Calculated properties

TiMoSe4 (space group P-6m2) was studied in rev-vdW-DF2, where its unit-cell volume (6 atoms) equals 126.7 Å³.
Within PET-OMat-S (machine-learned potential), LaNiRhSbSn (space group P4/nmm) is found to have a unit-cell volume (Z = 2) of 209.1 Å³ and a volume per atom of 20.91 Å³.
GeO$_{8}$Si$_{3}$ (space group Pmmm) was studied in DFT (LDA), where its unit-cell volume (12 atoms) equals 97.67 Å³.
Al$_{3}$Co$_{4}$Ni$_{2}$ (space group P$\bar{3}$m1) was studied in DFT (r2SCAN), where its unit-cell volume equals 104.1 Å³, its number of formula units Z equals 1 and its volume per atom equals 11.56 Å³.
wurtzite CdS (space group P63mc) was studied in r2SCAN+D3, where its unit-cell volume (4 atoms) equals 100.0 Å³.
Within DFT (r2SCAN), Au$_{2}$O$_{8}$Pd$_{5}$ (space group P2$_{1}$/c) is found to have a unit-cell volume of 397.8 Å³ and a number of atoms in the cell of 30.
MgCN$_{2}$ (magnesium cyanamide) (space group R$\bar{3}$m) was studied in r2SCAN+rVV10, where its unit-cell volume (hexagonal axes) equals 129.1 Å³ and its number of atoms in the cell equals 12.
SrMg2Zn2Ge2 (space group R-3m) was studied in DFT (r2SCAN), where its unit-cell volume (hexagonal axes) equals 433.4 Å³, its number of formula units Z equals 3 and its volume per atom equals 20.64 Å³.
Mn3SiO8 (space group C2/c) was studied in r2SCAN+U, where its unit-cell volume (48 atoms) equals 420.0 Å³.
Zr3CN (space group R3c) was studied in PET-OMat-S (machine-learned potential), where its unit-cell volume (hexagonal axes) equals 449.4 Å³ and its number of formula units Z equals 6.
Within r2SCAN+U, Mo5O12 (space group R-3c) is found to have a unit-cell volume (hexagonal axes) of 1932 Å³ and a number of atoms in the cell of 102.
TiW$_{2}$ (space group Cmme) was studied in DFT (PBEsol), where its unit-cell volume equals 190.6 Å³ and its number of formula units Z equals 4.
Cu$_{3}$FS (space group P1) was studied in r2SCAN+rVV10, where its unit-cell volume (80 atoms) equals 1070 Å³.
Within PET-OMat-S (machine-learned potential), C$_{4}$V$_{3}$Zr$_{3}$ (space group P3m1) is found to have a unit-cell volume (Z = 1) of 133.4 Å³.
Li6Zn6V5SbO24 (space group P1) was studied in DFT (r2SCAN), where its unit-cell volume equals 552.3 Å³ and its number of formula units Z equals 1.
YWO4 (space group C2/c) was studied in DFT (r2SCAN), where its unit-cell volume (24 atoms) equals 290.2 Å³.
Cl$_{5}$Cs$_{2}$Tl$_{3}$ (space group C2/m) was studied in DFT (r2SCAN), where its unit-cell volume equals 744.5 Å³, its number of formula units Z equals 2 and its volume per atom equals 37.23 Å³.
rhombohedral yttrium oxychloride was studied in DFT (LDA), where its unit-cell volume (hexagonal axes, Z = 6) equals 326.3 Å³.
Within DFT (LDA), AlLiPtTi (space group F$\bar{4}$3m) is found to have a unit-cell volume of 218.8 Å³ and a number of atoms in the cell of 16.
As$_{2}$Pb$_{2}$Po$_{2}$S$_{3}$ (space group P$\bar{3}$m1) was studied in r2SCAN+rVV10, where its unit-cell volume (9 atoms) equals 239.0 Å³.
Within vdW-DF-cx, RbSb (space group P2$_{1}$2$_{1}$2$_{1}$) is found to have a unit-cell volume of 667.7 Å³, a number of formula units Z of 8 and a volume per atom of 41.73 Å³.
In$_{3}$P$_{2}$Sb (space group Imm2) was studied in DFT (r2SCAN), where its unit-cell volume equals 343.0 Å³ and its number of formula units Z equals 2.
Al6O8(O2) (space group C2/m) was studied in DFT (r2SCAN), where its unit-cell volume (32 atoms) equals 297.6 Å³.
NiPd$_{2}$Sn$_{4}$ (space group R$\bar{3}$m) was studied in hybrid DFT (HSE06), where its unit-cell volume (hexagonal axes) equals 422.3 Å³ and its number of formula units Z equals 3.